Computed values

Q: What does HSE06 hybrid DFT give for tetragonal Sn2GeSi5 (P-42m)?
A: The computed electronic band gap is 0.8 eV.

Q: What does HSE06 hybrid DFT give for triclinic Cs2PuO2(OH)2 (P-1)?
A: The computed electronic band gap is 3.0 eV.

Task: estimate the r2SCAN meta-GGA result for Cu8Bi (I4/mmm).
Answer: computed electronic band gap 0.0 eV

Q: What does HSE06 hybrid DFT give for cubic KEuHgSb (potassium europium mercury antimonide) (F-43m)?
A: The computed electronic band gap is 1.1 eV.

Q: What does r²SCAN-L give for orthorhombic Zr4CN3 (Pmmm)?
A: The computed electronic band gap is 0.0 eV.

Q: What does r2SCAN meta-GGA give for monoclinic Ni-Ir-Cu compound Ni6IrCu2 (C2/m)?
A: The computed electronic band gap is 0.0 eV.

Q: What does HSE06 hybrid DFT give for monoclinic PtHfO4 (platinum hafnium oxide) (P2/m)?
A: The computed electronic band gap is 2.3 eV.

Q: What does HSEsol give for monoclinic LuHO2 (P21/m)?
A: The computed electronic band gap is 5.5 eV.

Q: What does HSE06 hybrid DFT give for monoclinic SrFe(AsO4)2 (C2/m)?
A: The computed electronic band gap is 1.6 eV.

Q: What does r2SCAN meta-GGA give for Tm3PbC (Pm-3m) (remark: 4f levels left out)?
A: The computed electronic band gap is 0.0 eV.

Task: estimate the HSE06+D3(BJ) result for monoclinic Zr2SSe2Te (Cm).
Answer: computed electronic band gap 0.0 eV

Task: estimate the HSE06 hybrid DFT result for PuSbOSe2 (P4/nmm).
Answer: computed electronic band gap 0.0 eV

Task: estimate the DFT-LDA result for RuCu2Al (Pmmm).
Answer: computed electronic band gap 0.0 eV

Q: What does HSE06 hybrid DFT give for monoclinic CsRbSnSe3 (cesium rubidium tin selenide) (C2/m)?
A: The computed electronic band gap is 2.7 eV.

Q: What does r²SCAN+D3(BJ) give for trigonal TlSiS3 (P-31m) (+1% isotropic strain within the (0001) plane)?
A: The computed electronic band gap is 0.4 eV.

Task: estimate the HSE06 hybrid DFT result for orthorhombic RbLi2VS4 (rubidium lithium vanadium sulfide) (Ama2).
Answer: computed electronic band gap 2.5 eV

Q: What does HSE06 hybrid DFT give for monoclinic YInGeS4 (P21)?
A: The computed electronic band gap is 2.1 eV.

Task: estimate the HSE06 hybrid DFT result for the (010) surface of Rb2TiF5 (Immm) (6.3 Å film).
Answer: computed electronic band gap 1.7 eV

Task: estimate the AM05 result for Hf4GaC2Se (P-6m2).
Answer: computed electronic band gap 0.0 eV

Q: What does HSE12 give for BaSrCl4 (R-3m)?
A: The computed electronic band gap is 7.0 eV.

Q: What does HSE06 hybrid DFT give for monoclinic Tl2(SeH)I (P21/m)?
A: The computed electronic band gap is 2.1 eV.

Q: What does HSE06 hybrid DFT give for cubic In4As3P (P-43m)?
A: The computed electronic band gap is 0.7 eV.

Q: What does WC give for cubic Sc-Pt-Cu-Al compound ScPtCuAl (F-43m)?
A: The computed electronic band gap is 0.0 eV.

Q: What does HSE06 hybrid DFT give for a (001)-oriented surface of orthorhombic Sc-Ni-Al compound ScNiAl2 (Cmcm) (13.3 Å thick film)?
A: The computed electronic band gap is 0.0 eV.